DFT results

- MnSnO₄ (space group I4₁md), temperature: 300: Boltzmann equation in r²SCAN (remark: without scattering by spins) mean lattice thermal conductivity in r2SCAN at 300 K 19.25 W/(m K), lattice thermal conductivity in its worst direction at 300 K by the Boltzmann equation in r2SCAN 16.55 W/(m K), ratio of the best direction's lattice thermal conductivity to the worst's at 300 K by the Boltzmann equation in r2SCAN 1.49
- Al2SeO6 (space group P321), temperature: 300: Boltzmann equation in r²SCAN mean lattice thermal conductivity in r2SCAN at 300 K 18.3 W/(m K), lattice thermal conductivity in its worst direction at 300 K by the Boltzmann equation in r2SCAN 17.76 W/(m K), ratio of the best direction's lattice thermal conductivity to the worst's at 300 K by the Boltzmann equation in r2SCAN 1.10, mean width of the phonons, as a share of their frequency, at 300 K by the Boltzmann equation in r2SCAN 0.72 %, share of the lattice thermal conductivity that is tunnelling between modes at 300 K by the Boltzmann equation in r2SCAN 4.35 %
- Cs₂Cd(SeO₃)₂ (space group R3̄m), temperature: 300: Boltzmann equation in r²SCAN mean lattice thermal conductivity in r2SCAN at 300 K 1.3 W/(m K), lattice thermal conductivity in its worst direction at 300 K by the Boltzmann equation in r2SCAN 0.80 W/(m K), ratio of the best direction's lattice thermal conductivity to the worst's at 300 K by the Boltzmann equation in r2SCAN 1.93, mean width of the phonons, as a share of their frequency, at 300 K by the Boltzmann equation in r2SCAN 4.50 %, share of the lattice thermal conductivity that is tunnelling between modes at 300 K by the Boltzmann equation in r2SCAN 16.00 %
- Cu₂CdIn₂S₅ (space group Cm), temperature: 300: Boltzmann equation in r²SCAN mean lattice thermal conductivity in r2SCAN at 300 K 5.98 W/(m K), lattice thermal conductivity in its worst direction at 300 K by the Boltzmann equation in r2SCAN 5.49 W/(m K), ratio of the best direction's lattice thermal conductivity to the worst's at 300 K by the Boltzmann equation in r2SCAN 1.20, mean width of the phonons, as a share of their frequency, at 300 K by the Boltzmann equation in r2SCAN 2.20 %, share of the lattice thermal conductivity that is tunnelling between modes at 300 K by the Boltzmann equation in r2SCAN 2.08 %
- B₂O₃ (space group Pbcn), temperature: 300: Boltzmann equation in r²SCAN mean lattice thermal conductivity in r2SCAN at 300 K 81.9 W/(m K), lattice thermal conductivity in its worst direction at 300 K by the Boltzmann equation in r2SCAN 79.19 W/(m K), ratio of the best direction's lattice thermal conductivity to the worst's at 300 K by the Boltzmann equation in r2SCAN 1.06, mean width of the phonons, as a share of their frequency, at 300 K by the Boltzmann equation in r2SCAN 0.40 %, share of the lattice thermal conductivity that is tunnelling between modes at 300 K by the Boltzmann equation in r2SCAN 0.71 %; vs expt.: B2O3 (amorphous): thermal conductivity 0.52 W/(m K) (298 K, hot-wire)